DFT results

When AlTi3N2 (space group No. 194) is calculated with r²SCAN+D3(BJ), the unit cell volume is 140.1 Å³, the number of atoms in the cell is 12 and the volume per atom is 11.67 Å³.
We ran PET-OMat-S (machine-learned potential) on OsCu4N4 (space group No. 215) and found that its unit cell volume is 103.3 Å³, its number of formula units Z is 1 and its volume per atom is 11.48 Å³.
We ran DFT (PBE) on Cs2TeCl3Br3 (space group R3m) and found that its unit cell volume (hexagonal axes) is 996.9 Å³ and its number of formula units Z is 3.
We ran r2SCAN meta-GGA on CuZrGeSb (space group No. 129) and found that its unit cell volume (Z = 2) is 150.4 Å³.
When Zr3ZnO (space group No. 221) is calculated with HSE06 hybrid DFT, the unit cell volume (Z = 1) is 85.65 Å³.
We ran r²SCAN+SOC on InSr2Si (space group No. 5) and found that its unit cell volume (Z = 2) is 256.4 Å³.
When As4Se4Br3Cl (space group No. 8) is calculated with rVV10, the unit cell volume is 628.2 Å³ and the number of atoms in the cell is 24.
When ScGe2GaTe5 (space group No. 156) is calculated with DFT-LDA, the unit cell volume is 232.8 Å³, the number of atoms in the cell is 9 and the volume per atom is 25.87 Å³.
We ran PET-MAD-S 1.6 (machine-learned potential) on NbV4Ge (space group Cmmm) and found that its unit cell volume is 172.2 Å³, its number of formula units Z is 2 and its volume per atom is 14.35 Å³.
When VY2O5 (space group No. 15) is calculated with HSE06 hybrid DFT, the unit cell volume is 901.8 Å³, the number of atoms in the cell is 64 and the volume per atom is 14.09 Å³.
When NbRh4Al5 (space group P4/mmm) is calculated with SCAN, the unit cell volume (10 atoms) is 136.6 Å³ and the volume per atom is 13.66 Å³.
We ran DFT (PBEsol) on C15 Laves phase BaPd2 (space group Fd-3m) and found that its unit cell volume is 492.8 Å³, its number of atoms in the cell is 24 and its volume per atom is 20.53 Å³.
We ran r2SCAN meta-GGA on Ni4Y2Ge2SbAs (space group No. 38) and found that its unit cell volume is 335.5 Å³, its number of atoms in the cell is 20 and its volume per atom is 16.77 Å³.
We ran r²SCAN+D3(BJ) on AlIn2P3 (space group No. 119) and found that its unit cell volume (12 atoms) is 282.0 Å³.
When Mo4GeC2Sb (space group No. 187) is calculated with r2SCAN meta-GGA, the unit cell volume (8 atoms) is 112.3 Å³.
We ran DFT (PBEsol) on K2MgH4 (space group I4/mmm) and found that its unit cell volume (14 atoms) is 213.6 Å³.
We ran r2SCAN meta-GGA on Heusler Ni2TiGa (space group Fm-3m) and found that its unit cell volume is 198.2 Å³ and its number of formula units Z is 4.
We ran r2SCAN meta-GGA on Al13Ni3Ta8 (space group No. 166) and found that its unit cell volume (hexagonal axes) is 1067 Å³ and its number of atoms in the cell is 72.
When NiZnY2Se5 (space group No. 1) is calculated with r²SCAN+rVV10, the unit cell volume is 1807 Å³ and the number of atoms in the cell is 72.
When Tl2NaLaF6 (space group I4/m) is calculated with DFT (PBEsol), the unit cell volume is 362.5 Å³, the number of formula units Z is 2 and the volume per atom is 18.13 Å³.
We ran r²SCAN+rVV10 on InBrCl2 (space group No. 12) and found that its unit cell volume (Z = 4) is 445.6 Å³.
We ran r²SCAN+rVV10 on AgTlTe (space group No. 62) and found that its unit cell volume (Z = 4) is 332.3 Å³.
We ran DFT-LDA on AuMgF4 (space group No. 14) and found that its unit cell volume is 140.5 Å³ and its number of formula units Z is 2.
When GaPt2Sb (space group No. 31) is calculated with WC, the unit cell volume (8 atoms) is 144.0 Å³.
We ran LDA+U on LaAg2In (space group Fm-3m) and found that its unit cell volume is 347.1 Å³ and its number of atoms in the cell is 16.
We ran r2SCAN meta-GGA on SnNi2Ag (space group No. 123) and found that its unit cell volume is 57.59 Å³, its number of formula units Z is 1 and its volume per atom is 14.40 Å³.
We ran PET-MAD-S 1.6 (machine-learned potential) on BiHgCa (space group No. 216) and found that its unit cell volume is 368.4 Å³, its number of atoms in the cell is 12 and its volume per atom is 30.70 Å³.
We ran r2SCAN meta-GGA on Ga2Ni2Ba (space group No. 14) and found that its unit cell volume is 401.4 Å³, its number of formula units Z is 4 and its volume per atom is 20.07 Å³.
When rock-salt SnS (space group No. 225) is calculated with DFT-LDA, the unit cell volume is 183.7 Å³ and the number of atoms in the cell is 8.
When Au2Hf (space group No. 191) is calculated with r2SCAN meta-GGA, the unit cell volume is 54.79 Å³, the number of formula units Z is 1 and the volume per atom is 18.26 Å³.
We ran DFT (PBEsol) on GaV (space group No. 65) (remark: doubtful: it relaxed to a cell whose proportions differ from the given one's by over 8%) and found that its unit cell volume is 54.00 Å³, its number of formula units Z is 2 and its volume per atom is 13.50 Å³.
When Ti4AlSnC2 (space group P-6m2) is calculated with rVV10, the unit cell volume is 117.5 Å³ and the number of formula units Z is 1.